Calculated properties

DFT-r2SCAN gives Ba2Cd intermetallic [I4/mcm] a unit cell volume (Z = 4) of 573.8 Å³.
DFT-HSE06 gives CdBeTeSe [R3m] a unit cell volume (hexagonal axes) of 306.0 Å³ and a number of atoms in the cell of 12.
DFT-PBE gives Sc2CdS4 (scandium cadmium sulfide) [I-42d] a unit cell volume (28 atoms) of 596.7 Å³.
AM05 predicts that rock-salt YN [Fm-3m] has a volume of the unit cell of 115.1 Å³, a number of formula units Z of 4 and a volume per atom of 14.38 Å³.
DFT-HSE06 gives Hf5C4P [Immm] a cell volume (20 atoms) of 271.4 Å³.
r2SCAN0 gives NaCl-type BaO a volume of the unit cell of 167.8 Å³ and a number of formula units Z of 4.
DFT-r2SCAN predicts that Ti2Si [P-62m] has a conventional cell volume of 140.9 Å³, a number of atoms in the cell of 9 and a volume per atom of 15.66 Å³.
rigid-ion Morse (force field) predicts that Ba2ZrTiO6 (barium zirconium titanium oxide) [P4/mmm] has a conventional cell volume of 137.7 Å³ and a number of formula units Z of 1.